formula  space group  method  result
Br₄LaNa₃O  P4/nmm, #129  DFT (r2SCAN)  unit cell volume 451.4 Å³; number of atoms in the cell 18
A15 GaMo₃  -  PET-OMAD-S (machine-learned potential)  unit cell volume 118.4 Å³; number of formula units Z 2; volume per atom 14.80 Å³
Hf₂NbTe₂Ti  P4mm, #99  r2SCAN+rVV10  unit cell volume (Z = 1) 138.4 Å³
GaO₆Y₃  P2₁/m, #11  DFT (r2SCAN)  unit cell volume 260.0 Å³; number of atoms in the cell 20; volume per atom 13.00 Å³
O₆TiZr₂  P2/c, #13  r2SCAN+rVV10  unit cell volume (36 atoms) 392.4 Å³; volume per atom 10.90 Å³
FeN₁₈Ta₃₅  Cm, #8  DFT (r2SCAN)  unit cell volume 1429 Å³; number of formula units Z 2
BaSc2O4  Pnma  DFT (r2SCAN)  unit cell volume (Z = 4) 374.6 Å³
CoF₄Mn  P4/mmm, #123  r2SCAN+U  unit cell volume (6 atoms) 65.40 Å³